{"formula": "Ga3 In1 Se2 Te2", "sg": "Cm, No. 8", "xc": "rev-vdW-DF2", "volume of the conventional unit cell [Å³]": 466.4, "number of formula units Z": 2}
{"formula": "Al3 Cu1 Ni1 Rh1", "sg": "Amm2, No. 38", "xc": "r²SCAN+rVV10", "cell volume V (Z = 2) [Å³]": 155.5}
{"formula": "ZrNi2Cu", "sg": "I4/mmm", "xc": "MACE-MPA-0 (machine-learned potential)", "conventional cell volume [Å³]": 110.3, "number of formula units Z": 2}
{"formula": "Cu2Zn4AlSi", "sg": "P-6m2", "xc": "SevenNet-l3i5 (machine-learned potential)", "unit cell volume (Z = 1) [Å³]": 117.8}
{"formula": "O8 Si3 Zr1", "sg": "C222, No. 21", "xc": "DFT-PBEsol", "conventional cell volume [Å³]": 240.6, "number of formula units Z": 2}
{"formula": "Ga4 Pd2 Sc1", "sg": "R-3m, No. 166", "xc": "DFT (r2SCAN)", "volume of the unit cell (hexagonal axes) [Å³]": 349.8, "number of formula units Z": 3}
{"formula": "SnMgO2", "sg": "P21/m", "xc": "PBEsol+D3(BJ)", "conventional cell volume (Z = 2) [Å³]": 122.5}
{"formula": "Al2 Ga1 In1 O6", "sg": "Pna2_1, No. 33", "xc": "DFT (r2SCAN)", "unit cell volume [Å³]": 413.2, "number of formula units Z": 4}